{"formula": "La6CoRh2Pt intermetallic", "sg": "R3", "xc": "r2SCAN", "DOS(E_F) (with SOC) [per eV per atom]": 0.72, "E_coh with spin-orbit coupling [eV per atom]": 4.89}
{"formula": "Pb4CdSTe4", "sg": "R-3m", "xc": "TM", "mean atomic volume [Å3/atom]": 30.7}